Computed values

Crystal	Symmetry	System	Theory	Remark	Highest phonon wavenumber at q = 0 (without LO–TO splitting) [cm^-1]
GaBr2I	C2/m	-	rVV10	without LO-TO splitting	156
lithium bisulfate	P21/c	-	r2SCAN+rVV10	without LO-TO splitting	3056
Ba2ZnB6O12	P-1	-	r²SCAN	without LO-TO splitting	1532
KZP	R-3c	-	r²SCAN	without LO-TO splitting	1218
RuPd2NiGe2	P-4m2	-	HISS	without LO-TO splitting	300
methane	I-43m	-	vdW-DF3-opt2	without LO-TO splitting	3077
TiGeP2O	Cc	-	r²SCAN	without LO-TO splitting	747
MnNi2Li	Fm-3m	-	MACE-MPA-0 (machine-learned potential)	without LO-TO splitting	425
Si7Ge9	P3m1	+2.4% uniaxial strain along [0001], other dimensions held	PET-OMat-S (machine-learned potential)	without LO-TO splitting	458
Sr3CaF8	I4/mmm	-	SevenNet-0 (machine-learned potential)	without LO-TO splitting	343
AgInSiS4	I-4	-	r²SCAN	without LO-TO splitting	525
CaGe2VO7	C2	-	r2SCAN+U	without LO-TO splitting	873